Computed values

Within r²SCAN, Li4DyHo3S8 in #166 is found to have a nearest-neighbour bond length d(Ho–S) of 2.72 Å, a nearest-neighbour bond length d(Li–S) of 2.72 Å and a nearest-neighbour bond length d(Dy–S) of 2.73 Å.

Within r²SCAN, Ba8In2Si in #12 is found to have a nearest-neighbour bond length d(Ba–Si) of 3.40 Å and a nearest-neighbour bond length d(Ba–In) of 3.56 Å.